Computed values

At the GGA-PBE level, In [I4/mmm] shows a volume of the conventional unit cell (2 atoms) of 54.99 Å³ and a volume per atom of 27.49 Å³.

According to MACE-MPA-0 (machine-learned potential), Fe2S3N [Pm] has a volume of the conventional unit cell (Z = 1) of 72.30 Å³.

According to AM05, B2 titanium aluminide [Pm-3m] has a volume of the conventional unit cell of 31.45 Å³ and a number of formula units Z of 1.

According to PBE+D3(BJ), TaSnSe4 [P-3m1] has a volume of the conventional unit cell of 139.8 Å³ and a number of formula units Z of 1.

At the GGA-PBEsol level, CoCrP2 [P21/m] shows a volume of the conventional unit cell of 91.33 Å³, a number of atoms in the cell of 8 and a volume per atom of 11.42 Å³.

According to RPBE, Li2AgSb [Fm-3m] has a volume of the conventional unit cell of 298.0 Å³ and a number of formula units Z of 4.

At the r2SCAN+rVV10 level, Bi4Si3S12 [I-43d] shows a volume of the conventional unit cell of 1864 Å³ and a number of atoms in the cell of 76.

According to GGA-PBEsol, Pb4BiSbBr2 [Imma] has a volume of the conventional unit cell of 1045 Å³ and a number of atoms in the cell of 32.

At the PET-OMAD-S (machine-learned potential) level, V3W [Fm-3m] shows a volume of the conventional unit cell of 217.8 Å³, a number of formula units Z of 4 and a volume per atom of 13.62 Å³.

According to rMS-RPBEl, ordered Fe3Ga0.5Al0.5 [P4/mmm] has a volume of the conventional unit cell (8 atoms) of 96.16 Å³ and a volume per atom of 12.02 Å³.

At the PET-OMat-S (machine-learned potential) level, SrZnBiSb [I4/mmm] shows a volume of the conventional unit cell (16 atoms) of 467.0 Å³ and a volume per atom of 29.19 Å³.

According to PBE0, Cs2PbZnF6 [Fm-3m] has a volume of the conventional unit cell of 741.2 Å³ and a number of atoms in the cell of 40.